| Compound | Space group | Functional | Result |
|---|---|---|---|
| Al2 Co1 Ni1 | Pmm2, no. 25 | PET-OMat-S (machine-learned potential) | volume of the unit cell 49.59 Å³; number of formula units Z 1 |
| Ge1 Hg1 Sb2 | I-42d, no. 122 | GAM | volume of the unit cell 557.1 Å³; number of atoms in the cell 16 |
| In1 Ni6 Sb1 | P-6m2, no. 187 | GGA-PBEsol | volume of the unit cell (8 atoms) 99.24 Å³ |
| Co4 Ge2 P7 S3 | P1, no. 1 | r²SCAN | volume of the unit cell (Z = 1) 239.8 Å³ |
| Cd3MgSe4 | I-42m | HSE | volume of the unit cell (16 atoms) 452.8 Å³; volume per atom 28.30 Å³ |
| Br2 Mn1 | Cm, no. 8 | r2SCAN+rVV10 | volume of the unit cell 651.1 Å³; number of formula units Z 8; volume per atom 27.13 Å³ |
| AcNiBC | P4/nmm | r²SCAN | volume of the unit cell 120.8 Å³; number of formula units Z 2; volume per atom 15.10 Å³ |
| As2 Mg3 | I-42d, no. 122 | r2SCAN+rVV10 | volume of the unit cell (20 atoms) 472.4 Å³ |
| Cu2 O4 Ra1 | P4/mnc, no. 128 | r2SCAN+U | volume of the unit cell 233.8 Å³; number of atoms in the cell 14 |
| F5 Na1 Pt1 | C2/c, no. 15 | r²SCAN | volume of the unit cell (28 atoms) 402.9 Å³ |
| Ni1 Pd1 Si2 | P2_1/m, no. 11 | GGA-PBEsol | volume of the unit cell 105.9 Å³; number of atoms in the cell 8; volume per atom 13.24 Å³ |
| Fe2 Hg1 Nb1 O6 | Immm, no. 71 | r2SCAN+U | volume of the unit cell 759.6 Å³; number of formula units Z 4; volume per atom 18.99 Å³ |
| RhNiAl2 | P4/mmm | GGA-PBE | volume of the unit cell (Z = 1) 51.81 Å³ |
| NaBiSe2 | R-3m | MACE-MPA-0 (machine-learned potential) | volume of the unit cell (hexagonal axes) 332.3 Å³; number of atoms in the cell 12 |
| Mg1 O2 V1 | R-3m, no. 166 | r2SCAN+U | volume of the unit cell (hexagonal axes) 115.9 Å³; number of formula units Z 3; volume per atom 9.660 Å³ |
| Ge1 Mg1 Yb1 | Pnma, no. 62 | GGA-PBEsol | volume of the unit cell 261.0 Å³; number of atoms in the cell 12 |
| Cu2 Pb1 Se1 Te2 | Cmc2_1, no. 36 | PET-OMat-S (machine-learned potential) | volume of the unit cell (Z = 4) 689.6 Å³ |
| NOClF2 | Pm | r²SCAN | volume of the unit cell 79.70 Å³; number of formula units Z 1 |
| Al2 In1 N3 | Cm, no. 8 | GGA-PBE | volume of the unit cell 294.2 Å³; number of atoms in the cell 24 |
| Al1 Lu1 P2 | P3m1, no. 156 | PET-OMAD-S (machine-learned potential) | volume of the unit cell (Z = 1) 96.61 Å³; volume per atom 24.15 Å³ |
| c-BN | - | HSEsol | volume of the unit cell 46.08 Å³; number of atoms in the cell 8 |
| CsCl-type TaW | - | EAM (force field) | volume of the unit cell (Z = 1) 33.54 Å³ |
| Cd8 S2 Se3 Te5 Zn2 | C2, no. 5 | r²SCAN | volume of the unit cell 1194 Å³; number of formula units Z 2 |
| Na3NbSe4 | I-43m | TPSSh | volume of the unit cell 415.6 Å³; number of formula units Z 2 |
| As1 B12 P1 | R3m, no. 160 | GGA-PBEsol | volume of the unit cell (hexagonal axes) 375.1 Å³; number of atoms in the cell 42 |
| Al2 Ti1 W2 | P4/mbm, no. 127 | optB88-vdW | volume of the unit cell 155.6 Å³; number of atoms in the cell 10 |
| Au3 In1 Pd1 | Cmcm, no. 63 | r²SCAN | volume of the unit cell 350.4 Å³; number of atoms in the cell 20 |
| Mo | - | r²SCAN | volume of the unit cell 31.39 Å³; number of atoms in the cell 2 |
| P1 Si2 Ti3 Zr3 | P-62m, no. 189 | r2SCAN+SOC | volume of the unit cell (Z = 1) 154.5 Å³ |
| IrNi3Si8 | P4/mmm | GGA-PBEsol | volume of the unit cell 162.5 Å³; number of formula units Z 1 |
| BaLu2O4 | Pnma | r2SCANh | volume of the unit cell (Z = 4) 414.1 Å³; volume per atom 14.79 Å³ |
| Hf3PtCu2Zn3 | P-62m | r²SCAN | volume of the unit cell (Z = 1) 146.1 Å³ |